DFT results

Calculations on AsCuGeSe (space group Pmn21, #31) with HSE06 yield a unit cell volume of 175.8 Å³ and a number of formula units Z of 2.
Calculations on hexagonal Mn5Si3 with PET-OMATPES (a learned potential that was trained on r2SCAN), at its own relaxed structure and not DFT's yield a unit cell volume of 203.5 Å³ and a number of atoms in the cell of 16.
Calculations on the niobium vanadium oxide NbV2O6 (space group P21, #4) with r2SCAN+U yield a unit cell volume of 190.6 Å³, a number of atoms in the cell of 18 and a volume per atom of 10.59 Å³.
With LDA, we obtain for thio-LISICON Li4GeS4 a cell volume of 627.5 Å³ and a number of atoms in the cell of 36.
With PBEsol, we obtain for B2GaN4Sc (space group Cmmm, #65) a cell volume V of 133.2 Å³, a number of formula units Z of 2 and a volume per atom of 8.326 Å³.
Calculations on fluorite-type In2Pt with WC yield a unit cell volume of 256.5 Å³ and a number of formula units Z of 4.
With PBEsol, we obtain for the calcium scandium bismuth oxide Ca2ScBiO6 (space group Fm-3m, #225) a cell volume of 542.4 Å³ and a number of formula units Z of 4.
Calculations on Hg5SeTe4 (space group I-4m2) with r2SCAN yield a volume of the unit cell of 685.3 Å³ and a number of atoms in the cell of 20.